With r2SCAN+rVV10, we obtain for a-Si0.68H0.14O0.1N0.08 (density 2.371 g/cm³) (remark: a learned potential made the glass; this method failed its lab check; its conductivities tend to be low) a κAF at 300 K of 0.642 W/mK and a thermal diffusivity at 300 K of 0.352 mm²/s. Calculations on amorphous silicon aluminum yttrium oxynitride (Al/(Si+Al+Y) = 0.24, Y/(Si+Al+Y) = 0.22, N/(N+O) = 0.05) with r2SCAN+rVV10 (remark: a learned potential made the glass; this method failed its lab check; its conductivities tend to be low) yield a κAF at 300 K of 0.829 W/mK and a thermal diffusivity at 300 K of 0.414 mm²/s. Calculations on a-Si0.68C0.22O0.1 (density 2.239 g/cm³) with r2SCAN+rVV10 (remark: a learned potential made the glass; this method failed its lab check; its conductivities tend to be low) yield a κAF at 300 K of 0.680 W/mK and a thermal diffusivity at 300 K of 0.401 mm²/s. With r2SCAN+rVV10, we obtain for a-Ga0.52Si0.28W0.2O1.94 (remark: a learned potential made the glass; the cells have voids; this method failed its lab check; its conductivities tend to be low) a κAF at 300 K of 0.536 W/mK and a thermal diffusivity at 300 K of 0.278 mm²/s. With r2SCAN+rVV10, we obtain for a-Se0.47Sb0.31Ge0.22 (remark: a learned potential made the glass; this method failed its lab check; its conductivities tend to be low) a κAF at 300 K of 0.161 W/mK and a thermal diffusivity at 300 K of 0.118 mm²/s. Calculations on a-Ga0.38In0.34Zn0.28Ox with r2SCAN+rVV10 (remark: a learned potential made the glass; this method failed its lab check; its conductivities tend to be low) yield a κAF at 300 K of 0.745 W/mK and a thermal diffusivity at 300 K of 0.295 mm²/s. With r2SCAN+rVV10, we obtain for a-Al0.68Mg0.32O1.34 (remark: a learned potential made the glass; this method failed its lab check; its conductivities tend to be low) a κAF at 300 K of 1.50 W/mK and a thermal diffusivity at 300 K of 0.601 mm²/s. With r2SCAN+rVV10, we obtain for amorphous hafnium lutetium oxynitride (Lu/(Hf+Lu) = 0.13, N/(N+O) = 0.31) (remark: a learned potential made the glass; this method failed its lab check; its conductivities tend to be low) a κAF at 300 K of 0.806 W/mK and a thermal diffusivity at 300 K of 0.328 mm²/s. Calculations on amorphous Ge23Ga17Se60 with r2SCAN+rVV10 (remark: a learned potential made the glass; this method failed its lab check; its conductivities tend to be low) yield a κAF at 300 K of 0.199 W/mK and a thermal diffusivity at 300 K of 0.139 mm²/s. Calculations on a-Zr0.5Ti0.3La0.2O1.9 with r2SCAN+rVV10 (remark: a learned potential made the glass; this method failed its lab check; its conductivities tend to be low) yield a κAF at 300 K of 0.961 W/mK and a thermal diffusivity at 300 K of 0.387 mm²/s. Calculations on a-La0.61Si0.39O1.7 with r2SCAN+rVV10 (remark: a learned potential made the glass; this method failed its lab check; its conductivities tend to be low) yield a κAF at 300 K of 0.635 W/mK and a thermal diffusivity at 300 K of 0.308 mm²/s. With r2SCAN+rVV10, we obtain for amorphous silicon-carbon-nitrogen-hydrogen (26 at.% Si, 45 at.% C, 7 at.% N and 22 at.% H, density 2.226 g/cm³) (remark: a learned potential made the glass; this method failed its lab check; its conductivities tend to be low) a κAF at 300 K of 0.932 W/mK and a thermal diffusivity at 300 K of 0.505 mm²/s. With r2SCAN+rVV10, we obtain for a-Se0.69Sb0.31 (remark: this method failed its lab check; its conductivities tend to be low) a κAF at 300 K of 0.159 W/mK and a thermal diffusivity at 300 K of 0.120 mm²/s. Calculations on a-Se0.78Si0.22 with r2SCAN+rVV10 (remark: a learned potential made the glass; this method failed its lab check; its conductivities tend to be low) yield a κAF at 300 K of 0.135 W/mK and a thermal diffusivity at 300 K of 0.113 mm²/s. Calculations on a-Se0.6Si0.19In0.14As0.07 with r2SCAN+rVV10 (remark: a learned potential made the glass; this method failed its lab check; its conductivities tend to be low) yield a κAF at 300 K of 0.149 W/mK and a thermal diffusivity at 300 K of 0.117 mm²/s. With r2SCAN+rVV10, we obtain for a-Te0.52Sb0.48 (remark: a learned potential made the glass; this method failed its lab check; its conductivities tend to be low) a κAF at 300 K of 0.163 W/mK and a thermal diffusivity at 300 K of 0.142 mm²/s.